- I41md NbAs(001) on P4132 Nb3Al2C(100): r²SCAN+rVV10 shortest nearest-neighbour distance across the interface 2.08 Å
- fcc Cu(111)/monoclinic Y2SiO5(20-1) junction: r²SCAN+rVV10 shortest nearest-neighbour distance across the interface 1.97 Å, interfacial dipole shift 1.48 eV
- cubic YIr2(111)/orthorhombic BaCO3(100) junction: r²SCAN+rVV10 shortest nearest-neighbour distance across the interface 2.02 Å
- P-62m Pd2Si(11-21) on R3m GeTe(11-20): r²SCAN+rVV10 shortest nearest-neighbour distance across the interface 2.48 Å, interfacial dipole shift 0.32 eV
- I41md NbP(001) on P-4m2 AlGaAs2(100) [zincblende (110)]: r²SCAN+rVV10 shortest nearest-neighbour distance across the interface 2.59 Å
- P63/mmc Co(0001) on Immm V3B4(001): r²SCAN+rVV10 shortest nearest-neighbour distance across the interface 2.35 Å, contact potential difference Φ(film) − Φ(substrate) 0.939 eV
- Fm-3m Au(111) on P63/mmc MnTe(10-10), fit 2: r²SCAN+rVV10 shortest nearest-neighbour distance across the interface 2.69 Å, interfacial dipole shift 0.177 eV
- P63mc ZnS(0001)A [4H polytype] on Fm-3m CaF2(111): r²SCAN+rVV10 shortest nearest-neighbour distance across the interface 2.04 Å, interfacial dipole shift 0.95 eV
- hexagonal TaB2(10-11)/monoclinic TiS3(001) junction: r²SCAN+rVV10 shortest nearest-neighbour distance across the interface 1.84 Å, interfacial dipole shift -0.34 eV
- bcc Ta(111)/apatite Ca5P3O12F(0001) junction: r²SCAN+rVV10 shortest nearest-neighbour distance across the interface 2.10 Å, interfacial dipole shift 1.65 eV
- Fm-3m YSe(100) on I-43m Li3NbO4(100): r²SCAN+rVV10 shortest nearest-neighbour distance across the interface 2.36 Å, interfacial dipole shift 0.41 eV